YIrW3O12 (space group R-3), start: HSE06 by G0W0 from HSE06 → minimum direct G0W0 band gap (HSE06 starting point) 4.81 eV, difference between the lowest direct and fundamental band gaps (E_dir − Eg) from G₀W₀ on top of HSE06 0.02 eV
rhombohedral GaMg2BiO6 (space group R3, rhombohedral), start: HSE06 by G0W0 from HSE06 → minimum direct G0W0 band gap (HSE06 starting point) 3.69 eV, difference between the lowest direct and fundamental band gaps (E_dir − Eg) from G₀W₀ on top of HSE06 0.11 eV
monoclinic Ca3K2Br8 (space group C2/m, monoclinic), start: HSE06 by G0W0 from HSE06 → minimum direct G0W0 band gap (HSE06 starting point) 7.81 eV, difference between the lowest direct and fundamental band gaps (E_dir − Eg) from G₀W₀ on top of HSE06 0.09 eV